DFT results

[BEEF-vdW] SnNi₂La₂ (Immm, no. 71): unit cell volume = 229.1 Å³, number of formula units Z = 2
[r2SCAN] Cr8B3C (C2): unit cell volume = 218.2 Å³, number of atoms in the cell = 24
[HISS] Mg₅Se₂Te₃ (R3m, no. 160): unit cell volume (hexagonal axes) = 914.0 Å³, number of formula units Z = 3
[r²SCAN+rVV10] Pb₄AuK₃ (Pmmn, no. 59): unit cell volume = 586.9 Å³, number of atoms in the cell = 16
[PBEsol] Ti₂SrBaO₆ (I4mm, no. 107): unit cell volume (20 atoms) = 246.5 Å³
[r²SCAN+rVV10] TiCuS₂ (R3m, no. 160): unit cell volume (hexagonal axes) = 194.0 Å³, number of atoms in the cell = 12
[PBEsol] Pt₂WMg (P4/mmm, no. 123): unit cell volume = 61.16 Å³, number of atoms in the cell = 4
[HSE06] GaNb₂Sb₃ (P4̄m2, no. 115): unit cell volume (Z = 1) = 120.5 Å³, volume per atom = 20.09 Å³
[r2SCAN] ScNi2Ge2 (P4/nmm): unit cell volume (Z = 2) = 147.6 Å³
[r²SCAN+rVV10] MgSHCl (P6₃mc, no. 186): unit cell volume (8 atoms) = 148.3 Å³
[PBEsol] SnGeO₄ (F4̄3m, no. 216): unit cell volume (24 atoms) = 590.6 Å³
[PET-OMAD-S (machine-learned potential)] AlRuY (P6̄m2, no. 187): unit cell volume = 57.37 Å³, number of atoms in the cell = 3